PBE+D3(BJ) predicts that ordered Mg₀.₅Hg₀.₅Br₂ [P4̄m2] has a formation energy of -1.15 eV/atom. r2SCAN+D3(BJ) gives a 2D sheet of β-indium monoselenide [P6₃/mmc] (2 layers thick) a cleavage energy of 0.26 J/m2. revTPSS predicts that AuScO₂ [P6₃/mmc] (using the ScAgO₂ cell parameters) has a hole mass (harmonic mean over directions) of 0.638 m_e. PET-OMat-S (machine-learned potential) gives 3R-calcium disilicide [R3̄m] (+2.4% uniaxial deformation along [11̄00]) an energy relative to the unstrained cell of 4.678 meV/atom and a uniaxial stress, positive in tension of 2.651 GPa. DFT (PBEsol) gives SnClF (tin(II) chloride fluoride) [P4/nmm] a formation energy of -1.65 eV/atom. r2SCAN+D4 predicts that S₂O₃F₄ [P1] has a density of 2.36 g/cm³ and an energy above competing phases of 65 meV/atom. DFT (PBEsol) predicts that Ti₂N₂O [Cmc2₁] has a static dielectric constant of 11.7. GW (G₀W₀@PBE) gives wurtzite silicon carbide a calculated band gap of 3.13 eV. As measured, it has a band gap of 3.2 eV (2H). DFT (r2SCAN) predicts that RbBaIrH6 [P63mc] has a density of 5.38 g/cm³ and a cohesive energy of 3.27 eV/atom. r2SCAN+U predicts that NiCuO₂ [C2/m] has a density of 6.77 g/cm³. DFT (r2SCAN) predicts that LiSb(CO3)2 [R-3] has a formation energy of -1.52 eV/atom. r2SCAN+U predicts that MgNiF4 [Cmmm] has a magnetic moment of 0.33 μB/atom.